DFT results

tetragonal CdHg2Zn2Te5 (No. 119) / DFT-HSE06 (remark: without LO-TO splitting) / highest-frequency Γ mode without LO–TO splitting 179 1/cm
tetragonal SrRh2F11 (No. 140) / DFT-r2SCAN (remark: without LO-TO splitting) / highest-frequency Γ mode without LO–TO splitting 713 1/cm
cubic MnFe7 (No. 225) / SevenNet-l3i5 (machine-learned potential) (remark: without LO-TO splitting) / highest-frequency Γ mode without LO–TO splitting 170 1/cm
rhombohedral AuIn2Ga (No. 160) / PET-OMAD-S (machine-learned potential) (remark: without LO-TO splitting) / highest-frequency Γ mode without LO–TO splitting 135 1/cm
Ti3Sn (Pm-3m), +0.5% uniaxial strain along [111] / DFT-PBEsol (remark: without LO-TO splitting) / highest-frequency Γ mode without LO–TO splitting 248 1/cm
rhombohedral ordered PbS0.25Se0.75 (No. 166) / PET-MAD-S 1.6 (machine-learned potential) (remark: without LO-TO splitting) / highest-frequency Γ mode without LO–TO splitting 213 1/cm
LaPb2 (I41/amd) / DFT-r2SCAN (remark: without LO-TO splitting) / highest-frequency Γ mode without LO–TO splitting 125 1/cm
PbSiGe6 (I-4) / PET-OMAD-S (machine-learned potential) (remark: without LO-TO splitting) / highest-frequency Γ mode without LO–TO splitting 347 1/cm
monoclinic KRbIn2As2O (No. 8), +1.5% shear deformation between [010] and [100] / DFT-r2SCAN (remark: without LO-TO splitting) / highest-frequency Γ mode without LO–TO splitting 583 1/cm
MgTaF6 (Fm-3m) / DFT-PBEsol (remark: without LO-TO splitting) / highest-frequency Γ mode without LO–TO splitting 673 1/cm
rhombohedral Mg2Ni3In (No. 166) / DFT-PBEsol (remark: without LO-TO splitting) / highest-frequency Γ mode without LO–TO splitting 327 1/cm
rhombohedral Zn2MnF6 (No. 146) / r2SCAN+U (remark: without LO-TO splitting) / highest-frequency Γ mode without LO–TO splitting 488 1/cm
tetragonal Ag2PO4 (No. 139) / DFT-r2SCAN (remark: without LO-TO splitting) / highest-frequency Γ mode without LO–TO splitting 998 1/cm
NiP2O6 (C2/c) / r2SCAN+U (remark: without LO-TO splitting) / highest-frequency Γ mode without LO–TO splitting 1268 1/cm
orthorhombic YCoGe (No. 62) / DFT-r2SCAN (remark: without LO-TO splitting) / highest-frequency Γ mode without LO–TO splitting 242 1/cm
orthorhombic Be2PN3 (No. 36) / DFT-PBEsol (remark: without LO-TO splitting) / highest-frequency Γ mode without LO–TO splitting 1012 1/cm
monoclinic Mg3ZnSeTe3 (No. 8), -1.5% (100) biaxial strain / DFT-r2SCAN (remark: without LO-TO splitting) / highest-frequency Γ mode without LO–TO splitting 296 1/cm
trigonal Mg2LaAs2 (No. 164) / DFT-PBEsol (remark: without LO-TO splitting) / highest-frequency Γ mode without LO–TO splitting 274 1/cm
orthorhombic BaCl2·H2O (No. 62) / DFT-r2SCAN (remark: without LO-TO splitting) / highest-frequency Γ mode without LO–TO splitting 3744 1/cm
La2Zn2PSbO2 (P4mm) / DFT-r2SCAN (remark: without LO-TO splitting) / highest-frequency Γ mode without LO–TO splitting 424 1/cm
rhombohedral NaNbO3 (No. 161) / DFT-r2SCAN (remark: without LO-TO splitting) / highest-frequency Γ mode without LO–TO splitting 916 1/cm
rhombohedral Be2Cd3STe4 (No. 160) / PET-OMAD-S (machine-learned potential) (remark: without LO-TO splitting) / highest-frequency Γ mode without LO–TO splitting 496 1/cm
monoclinic FeCoPt4 (No. 11) / PET-OMat-S (machine-learned potential) (remark: without LO-TO splitting) / highest-frequency Γ mode without LO–TO splitting 204 1/cm
tetragonal Pd2AuAl (No. 123) / SG4 (remark: without LO-TO splitting) / highest-frequency Γ mode without LO–TO splitting 328 1/cm